Calculated properties

Crystal & Symmetry & Functional & CIE 1976 lightness & a* coordinate in CIELAB color space & CIELAB b* (+ yellow, − blue) & CIELAB chroma C* \\
\hline
β-gold monoselenide & C2/m & r2SCAN+rVV10 & 75 & -2 & 1 & 2 \\
Au$_3$CuCa & I4mm & r2SCAN & 79 & 4 & 7 & 8 \\
Al$_4$NiThSi$_2$ & P4/mmm & r2SCAN & 81 & -2 & 1 & 3 \\
CrK$_2$I$_4$ & I4/mmm & r2SCAN+U+rVV10 & 36 & -1 & -3 & 3 \\
InPtRhLa & P$\bar{6}$m2 & r2SCAN & 77 & 0.00 & 1 & 1 \\
InCu$_2$Mg & Fm$\bar{3}$m & r2SCAN & 85 & -1 & -6 & 6 \\
Ti2CoZn2 & I4/mmm & r2SCAN & 78 & 0.00 & 2 & 2 \\
Na2Pd3Si & R-3m & r2SCAN & 76 & -3 & 4 & 5 \\
Ba2RhAg2 & C2/m & r2SCAN & 74 & 0.00 & -2 & 2 \\
BiSn$_4$Ba$_3$ & I4/mcm & r2SCAN & 73 & 1 & 1 & 1 \\
Ti4SiN2S & P-6m2 & r2SCAN & 81 & -2 & 9 & 9 \\
Ca2Pt4ZnGa3 & P-4m2 & r2SCAN & 84 & -1 & 6 & 6 \\